Compound; Space group; Method; Result
CrReS₄; P-6m2; rVV10; "unit cell volume 103.5 Å³; number of atoms in the cell 6"
InBa; Pm-3m; HSE06 hybrid DFT; "volume of the unit cell 77.93 Å³; number of atoms in the cell 2"
Hf₂NiTe₄; Cm; r2SCAN+rVV10; "unit cell volume 398.2 Å³; number of atoms in the cell 14"
PbTl₃K₃Br₈; R-3m; r2SCAN+rVV10; unit cell volume (hexagonal axes, 45 atoms) 1694 Å³
ZnOs₄Zr₃; Im-3m; r2SCAN meta-GGA; "unit cell volume (16 atoms) 264.3 Å³; volume per atom 16.52 Å³"
Ca3S2Se; P-3m1; MS-B86bl; unit cell volume (Z = 1) 150.4 Å³
Ag3InTiSe4; P-43m; SCAN; "conventional cell volume 251.6 Å³; number of formula units Z 1; volume per atom 27.95 Å³"
CuCa₂SrBa; P4/mmm; r2SCAN+SOC; "unit cell volume 211.4 Å³; number of formula units Z 1"